First-principles data

Calculations on MnK2P2 [Ibam] with r2SCAN meta-GGA (remark: the magnetic order is undecided) yield a magnetic moment of 3.0 μB/formula unit.